crystal, symmetry, system, theory, remark, result
corundum-type alumina(11−20)–iridium(001) interface, -, -, r2SCAN+rVV10 with HSE06 band edges, -, Schottky barrier height for electrons 3.77 eV
BaAgO2, Cmcm, -, r²SCAN, -, CIELAB lightness L* 65; CIELAB red-green coordinate a* 1; CIELAB b* 26; chroma in the CIE L*a*b* colour space 26
Cu2O, -, "N migration by the interstitial mechanism, cuprite, charge -1", r²SCAN, "At the lowest form the closed shell isn't the lowest electronic state; In HSE06 the form with 2 unpaired electrons is 0.26 eV lower, and its own barrier is 1.32 eV; this method missed its lab check", migration energy E_m for 3D transport 1.20 eV
EuK2SiSe5, P21/c, -, HSE06+D3, -, heat of formation -1.29 eV per atom
WTeCl4, P-1, -, rMGGAC, doubtful, effective mass of electrons 2.11 mₑ
PuPaCdO6, P42nm, -, r²SCAN, -, Pu spin moment magnitude (with SOC) 2.55 μB
CaSr3Ba2Te6, C2/m, -, r2SCAN+rVV10, -, Ca quadrupolar coupling constant C_Q (absolute value) 0.193 MHz; highest ν_NQR(Ca) 0.041 MHz
Sr3TeS2, P-3m1, at 300 K, r2SCAN+rVV10, -, κ_L along a 4.6 W/(m K); lattice thermal conductivity κ_l in the b direction 4.6 W/(m K); κ_ph ∥ c 4.9 W/(m K)
Pd2Mn, Pnma, "neutral Mn vacancy (V_Mn), Mn-rich", r²SCAN, -, defect formation energy 2.67 eV
LaIr2GeSi, I4mm, -, r²SCAN, -, Eliashberg coupling constant λ 0.25; proportion of the total e-ph coupling strength λ carried by the three lowest-lying branches 30 %; superconducting T_c 0.00 K; superconducting Tc from anisotropic theory 0.00 K; electronic heat capacity coefficient renormalised by electron-phonon coupling 4.3 mJ/(K² mol of formula units); sum of the spin-up and spin-down DOS at the Fermi energy 0.29 per eV per atom
palladium pyrophosphate (Pd2P2O7), C2/c, -, r²SCAN, -, per-atom electron population of the occupied Pd(4d) states 8.5; band center ε_4d − E_VBM of occupied Pd states -1.55 eV; per-atom electron population of the occupied P(3p) states 1.1; band center ε_3p − E_VBM of occupied P states -6.93 eV; per-atom electron population of the occupied O(2p) states 5.0; band center ε_2p − E_VBM of occupied O states -4.77 eV
SnMn2K3Br9, P-3m1, Mössbauer hyperfine parameters of 119Sn, r2SCAN+rVV10, -, δ(Sn) relative to CaSnO3 or SnO2 4.16 mm/s; Sn quadrupole splitting 0.13 mm/s; main component V_zz of the EFG tensor at Sn -1.57 ×10²¹ V/m²; tin electric field gradient (EFG) asymmetry parameter 0.00
Fe4Ba2OS5, P21, -, r²SCAN, -, shear modulus 16 GPa; Young's modulus E 39 GPa
MgZr2Cu, P4mm, -, r²SCAN, -, heat of formation -0.08 eV per atom
GaAgOS, P21/c, -, WC, -, effective mass of electrons 0.29 mₑ
FeMnOTe, P21/m, -, r2SCAN + SOC, -, magnetocrystalline anisotropy energy per unit volume 1.55 MJ/m³; MAE 0.37 meV per magnetic atom; spin-only magnetisation 0.19 T
Al3ZnIr4, R-3m, -, r²SCAN, -, main component V_zz of the EFG tensor at Zn 0.38 ×10²¹ V/m²; zinc electric field gradient (EFG) asymmetry parameter 0.00; Zn quadrupolar coupling constant C_Q (absolute value) 1.12 MHz; highest ν_NQR(Zn) 0.336 MHz
PtIr6Co, C2/m, -, r²SCAN, -, main component V_zz of the EFG tensor at Co 1.18 ×10²¹ V/m²; cobalt electric field gradient (EFG) asymmetry parameter 0.54; Co quadrupolar coupling constant C_Q (absolute value) 12.0 MHz; highest ν_NQR(Co) 2.50 MHz
rutile niobium dioxide, -, -, r²SCAN, -, interband contribution to ε_2 at 0.5 eV 7.1; interband contribution to ε_2 at 0.75 eV 1.4; interband contribution to ε_2 at 1 eV 1.3; interband contribution to ε_2 at 1.25 eV 1.9; interband contribution to ε_2 at 1.5 eV 1.9; interband contribution to ε_2 at 2 eV 1.2
Mg2Si2AsP3, C2, -, r²SCAN, -, shear modulus 36.3 GPa; Young's modulus E 93.8 GPa; Poisson ratio (ν) 0.29; crystallographic density D_x 2.64 g/cc; modulus of hydrostatic compression 74.7 GPa; universal elastic anisotropy index 1.2
zirconium oxysulfide (100) [P213] with a magnesium oxide (100) [Fm-3m] overlayer, -, -, r2SCAN+rVV10, -, work per unit area to separate the interface into two free surfaces 1.49 J m-2; minimum interfacial distance 2.07 Å; interface dipole -0.750 eV
Al2AgCuSe2Te2, P1, -, HSE06, -, volume per atom 26.1 A^3/atom
Be4Ga2Ge3SiN10, P21, -, r2SCANh, -, volume per atom 9.4 A^3/atom
Y2Pd4In3, Cmce, -, r²SCAN, -, per-atom electron population of the occupied Y(4d) states 1.8; centroid of the occupied Y 4d PDOS (E_F = 0) -2.46 eV; per-atom electron population of the occupied Pd(4d) states 9.3; centroid of the occupied Pd 4d PDOS (E_F = 0) -3.31 eV; per-atom electron population of the occupied In(5s) states 1.1; centroid of the occupied In 5s PDOS (E_F = 0) -6.21 eV